Calculated properties

With DFT-r2SCAN, we obtain for Ti$_2$P$_2$TeSe (Imm2, No. 44) (remark: without LO-TO splitting) an ω$_{max}$(Γ) of 345 cm-1. Calculations on La$_2$AgZn$_3$Al$_4$ (P-4m2, No. 115) with DFT-r2SCAN yield an interband ε$_2$ at 0.5 eV of 42, an interband ε$_2$ at 0.75 eV of 29, an interband ε$_2$ at 1 eV of 24, an interband ε$_2$ at 1.25 eV of 26, an interband ε$_2$ at 1.5 eV of 26 and an interband ε$_2$ at 2 eV of 24.